Calculated properties

When Lu3NiC4 (Immm) (spin-orbit: if heavy) is calculated with the Boltzmann equation for a metal (r²SCAN, scaled by Ziman's formula, with PBEsol's spin-orbit correction), the phonon-limited resistivity at 77 K by Ziman's formula in r2SCAN, with any correction for spin-orbit coupling is 3.32 μΩ cm.

When hexagonal tantalum vanadium germanide Ta2V3Ge (P63/mmc) is calculated with the Boltzmann equation for a metal (r²SCAN, scaled by Ziman's formula, with PBEsol's spin-orbit correction), the phonon-limited resistivity at 77 K by Ziman's formula in r2SCAN, with any correction for spin-orbit coupling is 18.97 μΩ cm.

We ran the Boltzmann equation for a metal (r²SCAN, scaled by Ziman's formula, with PBEsol's spin-orbit correction) on rhombohedral Rb-Au-Cd compound Rb2AuCd (R3m) and found that its phonon-limited resistivity at 77 K by Ziman's formula in r2SCAN, with any correction for spin-orbit coupling is 5.05 μΩ cm.